Computed values

| Crystal | Space group | System | Theory | Remark | Result |
|---|---|---|---|---|---|
| VTi<sub>2</sub>C<sub>3</sub> | I4/mmm | - | r²SCAN | - | density of electronic states g(E) within roughly 0.4 eV on either side of the Fermi level 0.347 states/eV per atom |
| MnMgGe<sub>2</sub>O<sub>6</sub> | C2/c | at T = 300 K | r2SCAN+U | - | κ<sub>L</sub>,a 6.6 W/(m K); κ<sub>ph</sub> ∥ b 5.9 W/(m K); lattice thermal conductivity along the c axis 9.4 W/(m K) |
| Rh<sub>5</sub>NiHf<sub>6</sub> | Immm | - | r²SCAN | - | interband ε<sub>2</sub> at 3 eV 9.4; interband ε<sub>2</sub> at 5 eV 13 |
| parkerite (Bi<sub>2</sub>Ni<sub>3</sub>S<sub>2</sub>) | - | (001) face, treated as non-magnetic | r²SCAN | - | work function Φ 4.46 eV |
| Ca<sub>2</sub>BiO<sub>6</sub>As | Cmc2<sub>1</sub> | arsenic vacancy | r2SCAN with HSE06 band edges | further charges may be stable | ε(2+/+) − E<sub>v</sub> 0.76 eV; E<sub>c</sub> − ε(2+/+) 3.77 eV; ε(+/0) − E<sub>v</sub> 1.40 eV; donor ionization energy (+/0) 3.13 eV; ε(0/2−) − E<sub>v</sub> 1.89 eV; E<sub>c</sub> − ε(0/2−) 2.64 eV |
| PtV<sub>2</sub> | Fmmm | - | r²SCAN | - | plasma energy 4.06 eV; Fermi velocity v<sub>F</sub> (rms) 2.95 ×10⁵ m/s; product of resistivity and mean free path 9.51 ×10⁻¹⁶ Ω m²; minimum plasma frequency 3.55 eV; ħω_p (max) 4.49 eV; best-axis ρλ 7.48 ×10⁻¹⁶ Ω m² |
| Ti<sub>2</sub>N<sub>2</sub>O | I4/mmm | - | HSE | doubtful | electron band mass 0.33 m0 |
| Sb2O2Te | I4/mmm | - | GGA-PBEsol | - | incompressibility 84 GPa |
| Zn<sub>2</sub>HgSeS<sub>2</sub> (100) | Cmc2<sub>1</sub> | - | r2SCAN+rVV10 | - | surface formation energy 0.43 J/m^2 |
| ScAl7N8 | Cm | holes | r2SCAN + spin-orbit coupling | - | S (600 K, doping 1e+18 cm⁻³) 807 uV/K; S (600 K, doping 1e+19 cm⁻³) 609 uV/K; S (600 K, doping 1e+20 cm⁻³) 411 uV/K; S (600 K, doping 1e+21 cm⁻³) 214 uV/K |
| C11H7Br2N5O6 | P-1 | - | r2SCAN+rVV10 | - | energy above the ground-state hull 434 meV per atom; atomization energy per atom 4.86 eV atom⁻¹; density ρ 2.16 g/cm³ |
| HfW2Se8 | P-3m1 | - | r2SCAN+D3(BJ) | - | density ρ 6.205 g/cm³; mean distance to the closest neighbouring atom 2.326 angstrom; cell length a 7.530 angstrom; c lattice constant 6.420 angstrom; mean radius of the first coordination shell around the selenium site 2.309 angstrom |
| InScSe<sub>2</sub> | R-3m | - | r2SCAN+rVV10 | - | computed E<sub>g</sub> (direct) 0.87 eV |
| TiMgCu<sub>2</sub>S<sub>4</sub> | I-42m | titanium antisite on the magnesium site, growth conditions giving the lowest defect formation energy | r2SCAN with HSE06 band edges | - | charge-state +2 formation energy (E<sub>F</sub> at the VB maximum) -0.28 eV; charge-state +1 formation energy (E<sub>F</sub> at the VB maximum) 0.45 eV; charge-state 0 formation energy (E<sub>F</sub> at the VB maximum) 1.98 eV; charge-state -1 formation energy (E<sub>F</sub> at the VB maximum) 3.86 eV; charge-state -2 formation energy (E<sub>F</sub> at the VB maximum) 6.18 eV |
| V<sub>3</sub>LaO<sub>9</sub> | P2<sub>1</sub>/m | free holes | r2SCAN + spin-orbit coupling | The holes are so heavy that they may hop rather than move in bands, which the calculation assumes | S (900 K, doping 1e+18 cm⁻³) 822 uV/K; S (900 K, doping 1e+19 cm⁻³) 624 uV/K; S (900 K, doping 1e+20 cm⁻³) 425 uV/K; S (900 K, doping 1e+21 cm⁻³) 225 uV/K |
| Co<sub>4</sub>Sr<sub>3</sub>Si<sub>4</sub> | I-43m | - | r2SCAN + spin-orbit coupling | - | Co orbital moment for magnetization along the a axis 0.031 Bohr magnetons |